DFT results

Formula	Space group	System	Functional	Remark	Result
cubic Sc₂O₃	Ia-3	Mg_{Sc}-Mg_{Sc} pair	HSE06 hybrid DFT	the host may rearrange around Mg_Sc–Mg_Sc(+2); shallow levels aren't counted	highest stable charge state 2 e
marcasite-type FeSe₂	Pnnm	-	r2SCAN meta-GGA	-	average on-site force constant of Fe 241 N/m; average on-site force constant of Se 196 N/m
CeHg₄Pb	P6/mmm	-	r2SCAN meta-GGA	-	average net Bader charge per Ce atom 1.51 e; average net Bader charge per Hg atom -0.40 e; average net Bader charge per Pb atom 0.11 e
Na2MnF6	P-31m	spins alternating (11-20) planes	r2SCAN meta-GGA	-	magnetization M 0.00 μB/atom
Yb₃Pd	Pnma	-	r2SCAN meta-GGA	-	ρ × λ (worst axis) 49.8 ×10⁻¹⁶ Ω m²
Ca₂NiF₆	P4₂/mnm	-	r2SCAN+U	without LO-TO splitting	highest-frequency Γ mode without LO–TO splitting 491 1/cm
ZrCuSiAs-type LaZnAsO	-	-	full matrix elements in PBEsol, on HSE06's bands	-	full-matrix-element electron mobility 180 cm²/Vs
BaGa₃Cd	I4mm	-	HISS	-	computed VBM–CBM gap 0.00 eV
BaSn₂F₁₁	Cmmm	-	r2SCAN meta-GGA	-	net magnetization 0.044 T
Zr2FeNi3	R-3m	-	r2SCAN meta-GGA	-	g(EF) 0.94 per eV per atom
Co₂Hf₂NbN₅	P1	-	r2SCAN meta-GGA	-	formation energy from the elements -1.08 eV per atom
Zr5Ge3	P63/mcm	-	r2SCAN meta-GGA	-	maximum phonon wavenumber 298 1/cm; average phonon frequency 172 1/cm; θD (from mean phonon frequency) 329 K; largest gap in the vibrational density of states (VDOS) 0 1/cm; zero-point energy 31.9 meV atom⁻¹; specific isochoric heat capacity cv at T = 298 K 0.278 kJ/(kg K)
TaFe₂	P6₃/mmc	-	r2SCAN meta-GGA	-	net magnetization 1.24 T; Fermi-level spin polarization 36 %
CsRbZnBr₄	P2₁/m	-	r2SCAN+rVV10	-	per-axis rms displacement of Cs atoms from equilibrium at 298 K 0.202 angstrom; per-axis rms displacement of Rb atoms from equilibrium at 298 K 0.195 angstrom; per-axis rms displacement of Zn atoms from equilibrium at 298 K 0.168 angstrom; per-axis rms displacement of Br atoms from equilibrium at 298 K 0.200 angstrom
La₂Fe₂O₅S₂	C2/m	-	r2SCAN meta-GGA	-	electric field gradient Vzz at La 6.53 ×10²¹ V/m²; quadrupole asymmetry parameter for lanthanum 0.82; absolute value of the nuclear quadrupole coupling constant of lanthanum 32.5 MHz; highest-frequency La NQR line 6.47 MHz; electric field gradient Vzz at Fe -5.65 ×10²¹ V/m²; quadrupole asymmetry parameter for iron 0.03
Cu2ZnSiS4	Pc	interstitial H, in the growth that favours it most	r2SCAN with HSE06 band edges	-	defect formation energy at the valence band maximum (q = +1) 0.76 eV; defect formation energy at the valence band maximum (q = 0) 2.29 eV; defect formation energy at the valence band maximum (q = -1) 3.39 eV
(0 0 1)-oriented Ca₅Pt₄Au surface	P4/mmm	Au termination above Ca and, on the other side, Ca termination above Pt, Ca, Pt, Ca, Pt, Ca and Pt	r2SCAN meta-GGA	-	mean surface excess energy per unit area 1.03 J/m2; mean direction-averaged surface stress (tensile positive) 0.0 N/m
MgGeSe₂	P-3m1	-	r2SCAN meta-GGA	-	average net Bader charge per Mg atom 1.67 e; average net Bader charge per Ge atom 0.75 e; average net Bader charge per Se atom -1.21 e
TaO₂	I4₁/a	-	r2SCAN meta-GGA	-	electron effective mass in the ab plane 1.8 m_0; conduction-band effective mass along c 3.2 m_0
Ni(UO₂)₂(AsO₄)₂·12H₂O	P-1	-	r2SCAN+U+rVV10	-	spacing between the uppermost valence band and the next one of like spin 0.17 eV; depth of the opposite-spin valence-band top below the VBM 0.22 eV
LaMn2Ge2	I4/mmm	-	r2SCAN meta-GGA	-	V/N 19.8 Å^3/atom
TiTaMnNi	F-43m	+0.5% biaxial strain in the (001) plane	HSE06 hybrid DFT	-	V/N 13.7 Å^3/atom
BaZn(SeO₃)₂	P2₁/c	at 300 K	r2SCAN meta-GGA	-	a-axis lattice thermal conductivity 0.82 W m-1 K-1; κph ∥ b 0.50 W m-1 K-1; phonon thermal conductivity parallel to c 0.76 W m-1 K-1
MgS₀.₃₁₂₅Se₀.₆₈₇₅/CdS on InP(110)	-	-	HSE06+SOC	-	CBO (second layer relative to the first layer) -1.19 eV; VBO (first layer relative to the second layer) -0.335 eV; computed bandgap of the first layer 3.61 eV; computed bandgap of the second layer 2.09 eV
TlHgCl3	Pnma	-	r2SCAN+rVV10	-	electron effective mass mn* (density of states) 1.6 m_0; effective density of states in the conduction band at 300 K 5.2e+19 cm^-3; splitting between the lowest and second-lowest conduction bands 0.00 eV; hole eff. mass 1.9 m_0; valence-band density-of-states effective mass 3.6 m_0; valence band effective density of states Nv at 300 K 1.7e+20 cm^-3
Cs2TlIn3F12	R-3m	-	HSE06 hybrid DFT	-	computed Eg^dir 5.31 eV; computed band gap including spin-orbit coupling 5.21 eV; computed spin-orbit-corrected direct band-gap energy 5.27 eV
Na2Au3Ge	R-3m	-	the Boltzmann equation for a metal (on r2SCAN's electron-phonon coupling, with PBEsol's spin-orbit correction)	-	electron MFP at 300 K (r²SCAN, incl. SOC correction if any) 10.2 nm; ρph(300 K) from r2SCAN with any SOC correction 16.96 micro-ohm cm; 300 K resistivity of 8-nm-wide square nanowires from r2SCAN, corrected for spin-orbit interaction where applicable 20.8 micro-ohm cm; Drude momentum relaxation time of electrons at 300 K in r2SCAN, with any spin-orbit coupling correction included 8.7 fs; r2SCAN electrical resistivity anisotropy ratio (max/min, including any SOC correction) 2.71; r2SCAN electron-phonon resistivity at 300 K in the lowest-resistivity direction, including any SOC correction 9.82 micro-ohm cm
Rb₃La₂UTe₆	C2/m	-	HSE06 hybrid DFT	-	computed VBM–CBM gap 1.42 eV
interface between a-Zr₀.₈Al₀.₂O₁.₉ and GaN	-	-	r2SCAN with hybrid band edges	a learned potential made the glass; this method failed a lab check: barrier for electrons	CBO (insulator relative to the semiconductor) 1.656 eV
Hf2Ta3Pt	R-3m	on the lattice of Hf2V3Pt	PET-OMat-S (machine-learned potential)	-	lowest zone-center optical phonon frequency (negative if imaginary) 85.80 1/cm
Mg₄PtRh	Cmmm	-	PET-OMat-S (machine-learned potential)	-	formation energy from the elements -0.52 eV per atom
Ca₃V₂Si₃O₁₂	P-1	-	r2SCAN+U	-	magnetization M 0.20 μB/atom